compound; symmetry; method; result
trilayer nickelate La-438; -; r²SCAN+U; largest sphere-integrated spin magnetisation 1.39 μ_B
tetragonal AgCuF₆Na; P4₂nm; r²SCAN+U; "largest sphere-integrated spin magnetisation 1.15 μ_B; average spin splitting in the highest 1 eV of occupied states 0.058 eV; average spin splitting in the lowest 1 eV of unoccupied states 0.075 eV; energy of the lowest competing magnetic order relative to the lowest altermagnetic order 3.0 meV per magnetic atom"